| Formula | Space group | System | Method | Sommerfeld constant [mJ/(mol K²)] |
|---|---|---|---|---|
| HfIrSn | - | (110) surface slab, about 9 Å thick, with Ru for the outermost Ir | PBEsol+DMFT | 7.203 |
| TiNbWAl | Cmm2 | - | PBEsol+DMFT | 6.128 |
| SrPbCo4C4 | I422 | - | PBEsol+DMFT | 15.42 |
| Nb₄ZnGaC₂ | P6̄m2 | - | PBEsol+DMFT | 7.568 |
| CaRu₂BGe₂ | P4/mmm | - | PBEsol+DMFT | 6.000 |
| YNi₂GeAs | I4mm | on the lattice of YNi2GeP | PBEsol+DMFT | 5.310 |
| Lu₂NiIrAl₄ | Amm2 | - | PBEsol+DMFT | 10.976 |
| Sc5Co4Ni | P4/mmm | - | PBEsol+DMFT | 28.29 |
| LuRu₂Ga₂B | P4/mmm | - | PBEsol+DMFT | 4.068 |
| HfTi₂AlB | P4/mmm | on the lattice of HfTi2InB | PBEsol+DMFT | 8.355 |
| RhSn₂ | I4/mcm | - | PBEsol+DMFT | 2.898 |
| NbRhSb | F4̄3m | (1 1 0) surface, 4.3 Å film | PBEsol+DMFT | 15.708 |
| ZrVMo2N4 | P2/m | - | PBEsol+DMFT | 11.008 |
| Co₂Pd₂Ni₅ | - | (100) surface slab, about 10 Å thick (on the ordered crystal's own axes), with Pt for the outermost Co | PBEsol+DMFT | 200.79 |
| Ni₃In₂Te₂ | C2/m | +0.5% biaxial strain in the (100) plane | PBEsol+DMFT | 8.057 |
| TiNiPtAl | F4̄3m | - | PBEsol+DMFT | 9.876 |
| TaCoPtAl | Pmma | - | PBEsol+DMFT | 11.224 |
| La2Ni2Sn | P2/m | - | PBEsol+DMFT | 10.265 |
| Pd₃Se₄ | C2/m | - | PBEsol+DMFT | 7.385 |
| VSe2 | R3m | at 4 GPa | PBEsol+DMFT | 12.903 |
| ScZr₂NbC₄ | Cmmm | - | PBEsol+DMFT | 2.824 |
| YNi₂Ga | R3̄m | (112̄0) surface, 12.3 Å film | PBEsol+DMFT | 7.472 |
| Ti₄C₃O | Pm3̄m | - | PBEsol+DMFT | 7.072 |
| BaLaNb2O6 | P4/mmm | - | PBEsol+DMFT | 12.96 |